formula & space group & system & theory & remark & result \\
\hline
AgNiCu$_{2}$Co$_{2}$ & #38 & 1/1 superlattice & PBEsol+DMFT & - & Sommerfeld constant 123.42 mJ/(mol K²) \\
Ca3Cu2In7 & R-3m & - & r²SCAN & - & hull distance 116 meV atom⁻¹; cohesive energy per atom 2.91 eV per atom; electronic density of states at the Fermi level N(E$_{F}$) 0.36 per eV per atom; Sommerfeld constant without mass enhancement 10.3 mJ/(mol K²); D$_{calc}$ 6.06 g/cm³ \\
ZnNa$_{2}$K$_{2}$P$_{2}$ & #166 & - & r2SCAN, harmonic & - & ω$_{upper}$/ω$_{lower}$ of the lowest phonon gap (r2SCAN, 1 if none) 1.66; r2SCAN zero-point vibrational energy 26.7 meV atom⁻¹; entropy of lattice vibrations at 298 K at the r2SCAN level 280.0 J/(mol K) \\
Au$_{3}$LaCa & #63 & - & r²SCAN & - & hull distance 19 meV atom⁻¹; cohesive energy per atom 4.11 eV per atom; electronic density of states at the Fermi level N(E$_{F}$) 0.66 per eV per atom; Sommerfeld constant without mass enhancement 7.75 mJ/(mol K²); D$_{calc}$ 10.32 g/cm³; ΔE$_{f}$ with SOC -0.862 eV per atom \\
amorphous Al63Hf16Zr16Si5 oxide & - & - & r2SCAN+rVV10 & a learned potential made the glass & vibrational entropy S$_{vib}$ at room temperature 1.84 k_B per atom; zero-point energy (ZPE) 83.9 meV atom⁻¹ \\
Pd$_{2}$In:Zn (6 Zn_Pd per 16 Pd sites) & - & - & r²SCAN & it fails the test of stability & relative volume change upon formation from the pure elements -8.17 %; Δ$_{f}$H -0.460 eV/atom; reaction energy for formation from competing phases 0.089 eV/atom \\
perovskite VMnO$_{3}$ & #62 & - & r²SCAN & - & hull distance 51 meV atom⁻¹; cohesive energy per atom 5.64 eV per atom; electronic density of states at the Fermi level N(E$_{F}$) 0.26 per eV per atom; Sommerfeld constant without mass enhancement 3.05 mJ/(mol K²); D$_{calc}$ 5.21 g/cm³ \\
Mn$_{8}$MoNb$_{3}$ & #1 & - & r²SCAN & - & cohesive energy per atom 4.23 eV per atom; electronic density of states at the Fermi level N(E$_{F}$) 0.77 per eV per atom; Sommerfeld constant without mass enhancement 21.8 mJ/(mol K²); D$_{calc}$ 7.84 g/cm³ \\
Cu$_{2}$NiCo$_{4}$Ru & #71 & - & PBEsol+DMFT & - & Sommerfeld constant 127.68 mJ/(mol K²) \\
Chevrel phase Mo$_{6}$LuS$_{8}$ & - & - & r²SCAN & - & hull distance 0.0 meV atom⁻¹; cohesive energy per atom 5.15 eV per atom; electronic density of states at the Fermi level N(E$_{F}$) 0.36 per eV per atom; Sommerfeld constant without mass enhancement 12.8 mJ/(mol K²); D$_{calc}$ 6.20 g/cm³ \\
AlCo$_{2}$Ta & #225 & uniaxial strain ε = -2.25% along [110] & PBEsol+DMFT & - & Sommerfeld constant 20.456 mJ/(mol K²) \\
MnCrP & #62 & - & r²SCAN & - & hull distance 0.0 meV atom⁻¹; cohesive energy per atom 3.86 eV per atom; electronic density of states at the Fermi level N(E$_{F}$) 0.39 per eV per atom; Sommerfeld constant without mass enhancement 2.76 mJ/(mol K²); D$_{calc}$ 6.38 g/cm³ \\